Computed values

When Rb3LiZn2F9 (rubidium lithium zinc fluoride) in P-3m1 is calculated with DFT (r2SCAN), the energy above the ground-state hull is 3 meV per atom, the E_coh is 3.70 eV per atom, the N(EF) is 0.20 per eV per atom, the band-structure Sommerfeld coefficient γ_band is 7.2 mJ/(mol K²) and the crystallographic density Dx is 4.59 g/cm³. When intermetallic Mg14HfZn in P-6m2 is calculated with DFT (r2SCAN), the energy above the ground-state hull is 73 meV per atom, the E_coh is 1.94 eV per atom, the N(EF) is 0.44 per eV per atom, the band-structure Sommerfeld coefficient γ_band is 16.5 mJ/(mol K²), the crystallographic density Dx is 2.79 g/cm³ and the formation energy per atom including spin-orbit coupling is 0.042 eV per atom. When stannite Cu2CdSnS4 (element: Sn) is calculated with PBEsol, harmonic, at constant volume, the harmonic Cv(298 K) from PBEsol is 183.2 J/(mol K). When beta-TiBr3 in P63/mcm (at 2 GPa) is calculated with PBEsol+DMFT, the electronic specific-heat coefficient γ is 12.240 mJ/(mol K²). We ran DFT (r2SCAN) on AgCuF6 (silver copper fluoride) in R-3 and found that its phonon entropy Sph(50 K) is 12.0 J/(mol K), its phonon entropy Sph(100 K) is 48.8 J/(mol K), its phonon entropy Sph(200 K) is 125.6 J/(mol K), its phonon entropy Sph(298 K) is 187.2 J/(mol K), its phonon entropy Sph(600 K) is 314.4 J/(mol K) and its phonon entropy Sph(1000 K) is 413.6 J/(mol K). When Zr2Ru5InSi2 (zirconium ruthenium indium silicide) in P4/mbm is calculated with DFT (r2SCAN), the energy above the ground-state hull is 0.0 meV per atom, the E_coh is 6.14 eV per atom, the N(EF) is 0.38 per eV per atom, the band-structure Sommerfeld coefficient γ_band is 8.9 mJ/(mol K²) and the crystallographic density Dx is 9.12 g/cm³. We ran PBEsol+DMFT on VCo3Al2 in P4/mmm and found that its electronic specific-heat coefficient γ is 37.446 mJ/(mol K²). We ran DFT (r2SCAN) on Ni25Ta38Ti37 metallic glass (remark: a learned potential made the glass) and found that its N(EF) is 0.96 per eV per atom and its noninteracting Sommerfeld coefficient is 2.8 ×10⁻⁴ k_B/K per atom. We ran PET-OMAD-S (machine-learned potential) on Sc2AlN3 (scandium aluminum nitride) in P-3m1 and found that its min. optical phonon freq. at Γ (imag. as negative) is 186.9 cm⁻¹, its linear CTE α_avg (300 K) is 7.437 ppm/°C, its α⊥c(300 K) is 7.941 ppm/°C, its linear thermal expansion coefficient parallel to the c axis at 300 K is 6.430 ppm/°C, its Grüneisen parameter at 300 K is 1.652 and its isobaric heat capacity at 300 K is 111.24 J/(mol K). We ran r2SCAN, harmonic on intermetallic WOs3 in P6_3/mmc and found that its upper-to-lower edge frequency ratio of the lowest phonon band gap (r2SCAN, 1 if no gap) is 1, its r2SCAN ZPE is 28.7 meV per atom and its vibrational contribution to the entropy at 298 K using the r²SCAN functional is 134.0 J/(mol K). When CoAl2Si2 (cobalt aluminum silicide) in C2/m is calculated with DFT (r2SCAN), the phonon entropy Sph(50 K) is 3.5 J/(mol K), the phonon entropy Sph(100 K) is 22.0 J/(mol K), the phonon entropy Sph(200 K) is 71.0 J/(mol K), the phonon entropy Sph(298 K) is 111.0 J/(mol K), the phonon entropy Sph(600 K) is 191.5 J/(mol K) and the phonon entropy Sph(1000 K) is 253.5 J/(mol K). We ran PBEsol+DMFT on V2Se5 (vanadium selenide) in C2/c and found that its electronic specific-heat coefficient γ is 37.555 mJ/(mol K²). When Ag12Te6Se in R-3 is calculated with DFT (r2SCAN), the energy above the ground-state hull is 46 meV per atom, the E_coh is 2.72 eV per atom, the N(EF) is 0.46 per eV per atom, the band-structure Sommerfeld coefficient γ_band is 20.5 mJ/(mol K²), the crystallographic density Dx is 7.91 g/cm³ and the formation energy per atom including spin-orbit coupling is -0.055 eV per atom. We ran DFT (r2SCAN) on W6Co6C in Fd-3m and found that its CV at 50 K is 74 J/(mol K), its CV at 100 K is 181 J/(mol K), its CV at 200 K is 263 J/(mol K), its CV at 298 K is 291 J/(mol K), its CV at 600 K is 315 J/(mol K) and its CV at 1000 K is 321 J/(mol K). When chalcopyrite CuGaSe2 in I-42d is calculated with DFT-PBEsol, the linear CTE α_avg (300 K) is 7.776 ppm/°C, the Grüneisen parameter at 300 K is 0.904, the isobaric heat capacity at 300 K is 95.00 J/(mol K) and the entropy at 298.15 K is 144.84 J/(mol K). Measurements on it find a linear thermal expansion coefficient of 5.2 10⁻⁶/K (chalcopyrite, along c, 300 to 670 K). When LiNi2As2 (lithium nickel arsenide) in Fmmm is calculated with PBEsol+DMFT, the electronic specific-heat coefficient γ is 7.755 mJ/(mol K²). We ran DFT (r2SCAN) on BaCaSi (barium calcium silicide) in P4/nmm and found that its phonon entropy Sph(50 K) is 19.5 J/(mol K), its phonon entropy Sph(100 K) is 47.7 J/(mol K), its phonon entropy Sph(200 K) is 90.3 J/(mol K), its phonon entropy Sph(298 K) is 118.2 J/(mol K), its phonon entropy Sph(600 K) is 169.2 J/(mol K) and its phonon entropy Sph(1000 K) is 207.0 J/(mol K). When Sc3NbN4 (scandium niobium nitride) in P6_3/mmc is calculated with PET-MAD, harmonic, at constant volume, on a structure that the potential relaxed and DFT didn't, the lattice specific heat Cv at 298 K (harmonic phonons, ML potential) is 147.2 J/(mol K). We ran DFT (r2SCAN) on intermetallic La2Ag2In3 in C2/m and found that its energy above the ground-state hull is 75 meV per atom, its E_coh is 3.44 eV per atom, its N(EF) is 0.61 per eV per atom, its band-structure Sommerfeld coefficient γ_band is 10.15 mJ/(mol K²) and its crystallographic density Dx is 7.73 g/cm³. We ran DFT (r2SCAN) on ε-Ti2N in P42/mnm and found that its isobaric heat capacity at 300 K is 59.4 J/(mol K), its heat capacity per unit mass at 300 K is 0.540 kJ/(kg K) and its electronic specific heat Cel is 0.9 J/(mol K). When Sc2Ta4Al3C3 (scandium tantalum aluminum carbide) in C2/c is calculated with DFT (r2SCAN), the energy above the ground-state hull is 0.0 meV per atom, the E_coh is 6.79 eV per atom, the N(EF) is 0.56 per eV per atom, the band-structure Sommerfeld coefficient γ_band is 15.7 mJ/(mol K²), the crystallographic density Dx is 8.49 g/cm³ and the formation energy per atom including spin-orbit coupling is -0.670 eV per atom. When intermetallic Ti4NbIn3 in I4/mmm is calculated with PBEsol+DMFT at 600 K with a fixed double counting, the magnetic-ion contribution to the states at the poorer edge of the DMFT gap (0 if there is no gap or a wide band sets it) is 0.00 % and the electronic heat capacity coefficient by DMFT is 12.88 mJ/(mol K²). When ordered TiTe0.5Se0.5 in P-6m2 is calculated with PBEsol+DMFT, the electronic specific-heat coefficient γ is 4.478 mJ/(mol K²). When a-As10Ge9In8Te73 is calculated with r2SCAN+rVV10 (remark: a learned potential made the glass), the phonon contribution to the entropy at 300 K is 5.89 k_B per atom and the zero-point energy (ZPE) is 18.8 meV per atom. When intermetallic K2YbMgBi2 in P-4m2 is calculated with r2SCAN+rVV10, the phonon entropy Sph(50 K) is 56.4 J/(mol K), the phonon entropy Sph(100 K) is 130.2 J/(mol K), the phonon entropy Sph(200 K) is 223.8 J/(mol K), the phonon entropy Sph(298 K) is 281.4 J/(mol K), the phonon entropy Sph(600 K) is 385.2 J/(mol K) and the phonon entropy Sph(1000 K) is 461.4 J/(mol K). When the (100) surface of TbNi2P2 (terbium nickel phosphide) in I4/mmm (5.7 Å film) is calculated with PBEsol+DMFT, the electronic specific-heat coefficient γ is 8.805 mJ/(mol K²). When Bi3NF6 in Pbcm is calculated with DFT (r2SCAN), the CV at 50 K is 70 J/(mol K), the CV at 100 K is 138 J/(mol K), the CV at 200 K is 199 J/(mol K), the CV at 298 K is 222 J/(mol K), the CV at 600 K is 242 J/(mol K) and the CV at 1000 K is 247 J/(mol K). When Ti2VTe6 (titanium vanadium telluride) in C2/m is calculated with r2SCAN+rVV10, the energy above the ground-state hull is 28 meV per atom, the E_coh is 4.02 eV per atom, the N(EF) is 0.30 per eV per atom, the band-structure Sommerfeld coefficient γ_band is 6.48 mJ/(mol K²), the crystallographic density Dx is 6.27 g/cm³ and the formation energy per atom including spin-orbit coupling is -0.705 eV per atom. We ran a learned potential, quasi-harmonic to first order, at constant pressure, without any electrons' part, on a structure that the potential relaxed and DFT didn't on CuBS2 in I-42d and found that its molar heat capacity Cp at 300 K using a machine-learning force field is 78.0 J/(mol K). When Sc3Rh2Zn in P4/mmm is calculated with PBEsol+DMFT, the electronic specific-heat coefficient γ is 6.294 mJ/(mol K²). When intermetallic MgAg3Au4 in I4/mmm is calculated with DFT (r2SCAN), the energy above the ground-state hull is 13 meV per atom, the E_coh is 3.22 eV per atom, the N(EF) is 0.27 per eV per atom, the band-structure Sommerfeld coefficient γ_band is 5.20 mJ/(mol K²), the crystallographic density Dx is 13.63 g/cm³ and the formation energy per atom including spin-orbit coupling is -0.222 eV per atom. When Ti3Sn12TeO32 in Fmmm (element: Te) is calculated with a learned potential, harmonic, on a structure that the potential relaxed and DFT didn't, the ω_upper/ω_lower of the lowest phonon gap (MLIP, 1 if none) is 1, the vibrational zero-point energy calculated with a machine learning force field is 71.4 meV per atom, the vibrational entropy at 298 K from a machine-learning potential is 845 J/(mol K), the average vibrational frequency of Te from a machine-learning potential is 174 cm⁻¹ and the single-axis rms vibrational amplitude of tellurium at 298 K with a machine learning interatomic potential is 0.065 Å.